Calculated properties

According to r2SCAN, the Hf-Nb-Zn compound Hf4NbZn3 [P4/mmm] has a formation energy relative to the convex hull of 41 meV/atom, an E_coh of 4.70 eV per atom, a DOS at the Fermi level of 0.81 per eV per atom, a Sommerfeld parameter γ from the bare DOS at E_F of 15.20 mJ/(mol K²), a density of 11.33 g/cm³ and a formation energy with SOC of -0.160 eV per atom. At the r2SCAN level, the strontium zinc arsenide Sr2Zn2As3 [C2/m] shows a constant-volume heat capacity at 50 K of 67.2 J/(mol K), a constant-volume heat capacity at 100 K of 128.8 J/(mol K), a constant-volume heat capacity at 200 K of 161.0 J/(mol K), a constant-volume heat capacity at 298 K of 168.0 J/(mol K), a constant-volume heat capacity at 600 K of 172.9 J/(mol K) and a constant-volume heat capacity at 1000 K of 174.3 J/(mol K).